{"formula": "Ga2NP", "sg": "Pmc21", "xc": "WC", "cell volume V (8 atoms) [Å³]": 122.7, "volume per atom [Å³]": 15.33}
{"formula": "Al₄GaNP₄", "sg": "Imm2", "xc": "r2SCAN", "unit cell volume (20 atoms) [Å³]": 364.4, "volume per atom [Å³]": 18.22}